Computed values

| crystal | space group | theory | result |
|---|---|---|---|
| monoclinic PbAc$_{2}$NiO$_{6}$ | C2/m | r2SCAN+U | unit-cell volume (Z = 2) 282.8 Å³ |
| trigonal GeSi$_{2}$ | P3m1 | PET-MAD-S 1.6 (machine-learned potential) | unit-cell volume 125.8 Å³; number of formula units Z 2 |
| tetragonal La$_{2}$Ni$_{2}$O$_{5}$ | I4/mmm | DFT-r2SCAN | unit-cell volume (18 atoms) 219.4 Å³ |
| tetragonal PbTiO$_{3}$ | P4mm | DFT-r2SCAN | unit-cell volume 66.20 Å³; number of atoms in the cell 5 |